First-principles data

crystal & space group & method & result \\
\hline
AgAcOSe & P4/nmm & MACE-MPA-0+D3(BJ) (machine-learned potential) & volume of the conventional unit cell (Z = 2) 159.9 Å³ \\
GeB$_{2}$Se$_{4}$ & I422 & LDA & volume of the conventional unit cell 258.7 Å³; number of atoms in the cell 14 \\
NbLi$_{3}$TeS$_{3}$ & R3m & PBEsol & volume of the conventional unit cell (hexagonal axes, 24 atoms) 692.1 Å³ \\
B2 CuY & - & PET-MAD-S 1.6 (machine-learned potential) & volume of the conventional unit cell (2 atoms) 41.57 Å³ \\